DFT results

## Sn5GeSi4 [Imm2]
LDA results
conventional cell volume: 530.8 Å³
number of atoms in the cell: 20

## Zr₂C (dizirconium carbide) [P3̄m1, #164]
HSEsol results
conventional cell volume: 50.90 Å³
number of atoms in the cell: 3